Computed values

r2SCAN+U+rVV10 predicts that KCuMn2Br8 in P-3, no. 147 has an energy above hull (E_hull) of 100 meV atom⁻¹, a density of states at the Fermi level of 0.15 per eV per atom, an unrenormalized Sommerfeld coefficient γ0 of 4.2 mJ/(mol K²) and a mass density of 4.15 g cm⁻³.

r2SCAN predicts that Ca2Cu3Ge2 in C2/m, no. 12 has an energy above hull (E_hull) of 107 meV atom⁻¹, a cohesive energy of 3.71 eV per atom, a density of states at the Fermi level of 0.29 per eV per atom, an unrenormalized Sommerfeld coefficient γ0 of 4.76 mJ/(mol K²) and a mass density of 5.46 g cm⁻³.

r2SCAN, harmonic predicts that Y2Zr2O7 in Fd-3m, no. 227 has a r2SCAN ratio of the top to the bottom of the first phonon gap (1 if gapless) of 1.05, a zero-point vibrational energy (ZPVE) from the r2SCAN meta-GGA of 60.6 meV atom⁻¹ and a S_vib(298 K, r2SCAN) of 241 J/(mol K).

r2SCAN+U predicts that InCrSbO6 in P42nm has a phonon contribution to the entropy (T = 50 K) of 7.2 J/(mol K), a phonon contribution to the entropy (T = 100 K) of 31.5 J/(mol K), a phonon contribution to the entropy (T = 200 K) of 95.4 J/(mol K), a phonon contribution to the entropy (T = 298 K) of 154.8 J/(mol K), a phonon contribution to the entropy (T = 600 K) of 287.1 J/(mol K) and a phonon contribution to the entropy (T = 1000 K) of 396.0 J/(mol K).

r2SCAN+rVV10 predicts that InV4Te8 in F-43m, no. 216 has an energy above hull (E_hull) of 30 meV atom⁻¹, a cohesive energy of 3.78 eV per atom, a density of states at the Fermi level of 0.07 per eV per atom, an unrenormalized Sommerfeld coefficient γ0 of 2.1 mJ/(mol K²), a mass density of 6.26 g cm⁻³ and a formation enthalpy with spin-orbit coupling of -0.510 eV per atom.

r2SCAN+rVV10, quasi-harmonic to first order, at constant pressure, with the electrons' part, if any gives SnAs2 in Pa-3 a heat capacity at constant pressure at 300 K (r2SCAN) of 73.2 J/(mol K).

r2SCAN gives ScNb3(PO4)6 in R3, no. 146 a heat capacity at 50 K and constant volume of 82 J/(mol K), a heat capacity at 100 K and constant volume of 214 J/(mol K), a heat capacity at 200 K and constant volume of 418 J/(mol K), a heat capacity at 298 K and constant volume of 544 J/(mol K), a heat capacity at 600 K and constant volume of 728 J/(mol K) and a heat capacity at 1000 K and constant volume of 799 J/(mol K).

r2SCAN gives NiIr2F9 in P321, no. 150 an energy above hull (E_hull) of 58 meV atom⁻¹, a cohesive energy of 3.95 eV per atom, a density of states at the Fermi level of 0.30 per eV per atom, an unrenormalized Sommerfeld coefficient γ0 of 8.4 mJ/(mol K²), a mass density of 6.66 g cm⁻³ and a formation enthalpy with spin-orbit coupling of -1.750 eV per atom.

r2SCAN gives Mg2MnN2 in C2/m a phonon contribution to the entropy (T = 50 K) of 3.0 J/(mol K), a phonon contribution to the entropy (T = 100 K) of 15.5 J/(mol K), a phonon contribution to the entropy (T = 200 K) of 51.0 J/(mol K), a phonon contribution to the entropy (T = 298 K) of 85.0 J/(mol K), a phonon contribution to the entropy (T = 600 K) of 159.5 J/(mol K) and a phonon contribution to the entropy (T = 1000 K) of 220.5 J/(mol K).

r2SCAN predicts that MgZr2Rh5B2 in P4/mbm, no. 127 has an energy above hull (E_hull) of 21 meV atom⁻¹, a cohesive energy of 6.10 eV per atom, a density of states at the Fermi level of 0.31 per eV per atom, an unrenormalized Sommerfeld coefficient γ0 of 7.2 mJ/(mol K²) and a mass density of 9.00 g cm⁻³.

r2SCAN gives ScTi2Ru in Immm, no. 71 an energy above hull (E_hull) of 37 meV atom⁻¹, a cohesive energy of 5.32 eV per atom, a density of states at the Fermi level of 0.67 per eV per atom, an unrenormalized Sommerfeld coefficient γ0 of 6.32 mJ/(mol K²) and a mass density of 5.83 g cm⁻³.

PBEsol+DMFT predicts that the (110) surface of Ti5WMn4 in P4/mmm (4.2 Å film) has an electronic specific heat coefficient of 54.15 mJ/(mol K²).

r2SCAN gives Ba2MgGa4Sn3 in P-4m2, no. 115 an energy above hull (E_hull) of 77 meV atom⁻¹, a cohesive energy of 3.12 eV per atom, a density of states at the Fermi level of 0.34 per eV per atom, an unrenormalized Sommerfeld coefficient γ0 of 8.1 mJ/(mol K²), a mass density of 5.79 g cm⁻³ and a formation enthalpy with spin-orbit coupling of -0.427 eV per atom.

r2SCAN gives Mn5Co in Cmmm a phonon contribution to the entropy (T = 50 K) of 12.0 J/(mol K), a phonon contribution to the entropy (T = 100 K) of 53.4 J/(mol K), a phonon contribution to the entropy (T = 200 K) of 132.0 J/(mol K), a phonon contribution to the entropy (T = 298 K) of 186.0 J/(mol K), a phonon contribution to the entropy (T = 600 K) of 287.4 J/(mol K) and a phonon contribution to the entropy (T = 1000 K) of 363.0 J/(mol K).

r2SCAN+rVV10 predicts that Ba2P2S6 in P2_1/c, no. 14 has a phonon contribution to the entropy (T = 50 K) of 40 J/(mol K), a phonon contribution to the entropy (T = 100 K) of 109 J/(mol K), a phonon contribution to the entropy (T = 200 K) of 222 J/(mol K), a phonon contribution to the entropy (T = 298 K) of 303 J/(mol K), a phonon contribution to the entropy (T = 600 K) of 463 J/(mol K) and a phonon contribution to the entropy (T = 1000 K) of 587 J/(mol K).

r2SCAN+U gives CoAs2O6 in P-31m, no. 162 a phonon contribution to the entropy (T = 50 K) of 4.5 J/(mol K), a phonon contribution to the entropy (T = 100 K) of 24.3 J/(mol K), a phonon contribution to the entropy (T = 200 K) of 77.4 J/(mol K), a phonon contribution to the entropy (T = 298 K) of 129.6 J/(mol K), a phonon contribution to the entropy (T = 600 K) of 255.6 J/(mol K) and a phonon contribution to the entropy (T = 1000 K) of 362.7 J/(mol K).

r2SCAN predicts that V4W2C3As3 in C2/c, no. 15 has an energy above hull (E_hull) of 103 meV atom⁻¹, a cohesive energy of 5.89 eV per atom, a density of states at the Fermi level of 0.54 per eV per atom, an unrenormalized Sommerfeld coefficient γ0 of 15.2 mJ/(mol K²), a mass density of 9.32 g cm⁻³ and a formation enthalpy with spin-orbit coupling of -0.376 eV per atom.

r2SCAN predicts that PtRh in Pmmn, no. 59 has a minimum optical phonon frequency ω_min at the Γ point (imaginary modes negative) of 94.04 cm⁻¹, an isotropically averaged linear thermal expansion coefficient (TEC) at 300 K of 8.568 10⁻⁶/K, an overall Grueneisen parameter (T = 300 K) of 2.501, a constant-pressure heat capacity at 300 K of 50.88 J/(mol K) and an entropy at 298.15 K of 73.30 J/(mol K).

r2SCAN gives LaPtAl11 in C2/m, no. 12 an energy above hull (E_hull) of 79 meV atom⁻¹, a cohesive energy of 4.11 eV per atom, a density of states at the Fermi level of 0.41 per eV per atom, an unrenormalized Sommerfeld coefficient γ0 of 12.6 mJ/(mol K²), a mass density of 4.65 g cm⁻³ and a formation enthalpy with spin-orbit coupling of -0.324 eV per atom.

ab initio molecular dynamics (r2SCAN, at a learned potential's melting point) gives ordered ZnSe0.5S0.5 in P-4m2, no. 115 (temperature: melting, phases: both) a latent heat of melting from ab initio MD of 53.8 kJ/mol, a volume change on fusion ΔV/Vs from first-principles MD of 21.5 %, a density ρ in the molten state at the predicted melting temperature (ab initio MD) of 3.72 g cm⁻³, an AIMD mean atomic diffusivity in the liquid at the calculated Tm of 2.1 10⁻⁵ cm²/s, an electronic DOS at EF of the melt from ab initio molecular dynamics at the calculated melting temperature of 0.01 per eV and atom and a volume of the solid at the calculated melting point from ab initio molecular dynamics of 22.24 Å³/atom.

r2SCAN predicts that RuCu3Al4 in P4/mmm, no. 123 has an energy above hull (E_hull) of 58 meV atom⁻¹, a cohesive energy of 4.42 eV per atom, a density of states at the Fermi level of 0.35 per eV per atom, an unrenormalized Sommerfeld coefficient γ0 of 6.72 mJ/(mol K²) and a mass density of 6.40 g cm⁻³.

r2SCAN predicts that ScTiCu4ZnAl in P4/mmm, no. 123 has an energy above hull (E_hull) of 2 meV atom⁻¹, a cohesive energy of 3.99 eV per atom, a density of states at the Fermi level of 0.35 per eV per atom, an unrenormalized Sommerfeld coefficient γ0 of 6.56 mJ/(mol K²) and a mass density of 6.59 g cm⁻³.

r2SCAN+rVV10 gives hafnium aluminum zirconium oxynitride glass (Hf0.71Al0.19Zr0.1O1.248N0.438) (remark: a learned potential made the glass) a vibrational entropy at 300 K of 2.31 k_B per atom and a zero-point energy (ZPE) of 71.6 meV atom⁻¹.

r2SCAN predicts that Sc4MgCu2Au in R-3m, no. 166 has an energy above hull (E_hull) of 74 meV atom⁻¹, a cohesive energy of 3.96 eV per atom, a density of states at the Fermi level of 0.82 per eV per atom, an unrenormalized Sommerfeld coefficient γ0 of 15.36 mJ/(mol K²), a mass density of 5.76 g cm⁻³ and a formation enthalpy with spin-orbit coupling of -0.348 eV per atom.

r2SCAN predicts that CuTaO3F in P-1, no. 2 has a phonon contribution to the entropy (T = 50 K) of 9.6 J/(mol K), a phonon contribution to the entropy (T = 100 K) of 33.0 J/(mol K), a phonon contribution to the entropy (T = 200 K) of 84.0 J/(mol K), a phonon contribution to the entropy (T = 298 K) of 126.0 J/(mol K), a phonon contribution to the entropy (T = 600 K) of 216.0 J/(mol K) and a phonon contribution to the entropy (T = 1000 K) of 288.6 J/(mol K).

r2SCAN+rVV10 predicts that Se0.68Te0.27As0.05 glass (remark: a learned potential made the glass) has a vibrational entropy at 300 K of 5.59 k_B per atom and a zero-point energy (ZPE) of 21.7 meV atom⁻¹.

r2SCAN gives Ca2Zn2Ge3 in Cmcm an energy above hull (E_hull) of 63 meV atom⁻¹, a cohesive energy of 3.15 eV per atom, a density of states at the Fermi level of 0.23 per eV per atom, an unrenormalized Sommerfeld coefficient γ0 of 3.78 mJ/(mol K²) and a mass density of 5.03 g cm⁻³.

PET-OMAD-S (machine-learned potential) predicts that MgZrGa2 in P4/mmm has a minimum optical phonon frequency ω_min at the Γ point (imaginary modes negative) of 126.3 cm⁻¹, an isotropically averaged linear thermal expansion coefficient (TEC) at 300 K of 24.98 10⁻⁶/K, a CTE perpendicular to c at 300 K of -14.93 10⁻⁶/K, a c-axis coefficient of thermal expansion (CTE) at 300 K of 104.8 10⁻⁶/K, an overall Grueneisen parameter (T = 300 K) of 2.557 and a constant-pressure heat capacity at 300 K of 99.48 J/(mol K).

PBEsol, quasi-harmonic to first order, at constant pressure, with the electrons' part, if any predicts that FeCoB2 in Pmc2_1, no. 26 has a heat capacity at constant pressure at 300 K by PBEsol of 74.4 J/(mol K).

r2SCAN, harmonic, at constant volume predicts that rocksalt CaPo has an isochoric heat capacity at 298 K from r2SCAN harmonic lattice dynamics of 48.6 J/(mol K).

r2SCAN predicts that TiTaGeC in P6_3mc, no. 186 has an energy above hull (E_hull) of 2 meV atom⁻¹, a cohesive energy of 6.76 eV per atom, a density of states at the Fermi level of 0.47 per eV per atom, an unrenormalized Sommerfeld coefficient γ0 of 4.44 mJ/(mol K²), a mass density of 9.53 g cm⁻³ and a formation enthalpy with spin-orbit coupling of -0.727 eV per atom.

r2SCAN gives Pt2InSn2 in P6_3/mmc, no. 194 an energy above hull (E_hull) of 28 meV atom⁻¹, a cohesive energy of 4.61 eV per atom, a density of states at the Fermi level of 0.34 per eV per atom, an unrenormalized Sommerfeld coefficient γ0 of 4.00 mJ/(mol K²), a mass density of 11.47 g cm⁻³ and a formation enthalpy with spin-orbit coupling of -0.525 eV per atom.